tetragonal Re₂Sr₃O₇ (I4/mmm, tetragonal); r2SCAN linear response, mean field; T_N^MFA (linear response): 1427 K
cubic perovskite CoMgH₃, transition: Néel; PBE+U linear response, mean field; T_N^MFA (linear response): 1077 K
MoCl3 (P63/mcm), transition: Néel; PBE linear response, mean field; T_N^MFA (linear response): 516 K
trigonal TcVCl₆ (P312, trigonal), transition: Néel; r2SCAN linear response, mean field; T_N^MFA (linear response): 307 K
trigonal NiMnAs₂ (P-3m1, trigonal), transition: Néel; PBE linear response, mean field; T_N^MFA (linear response): 622 K
orthorhombic FeMnRbF₆ (Pmmm, orthorhombic); r2SCAN linear response, mean field; T_N^MFA (linear response): 569 K
orthorhombic Mn₆Li₂Na₃P₆ (Cmm2, orthorhombic), transition: Néel; PBE linear response, mean field; T_N^MFA (linear response): 907 K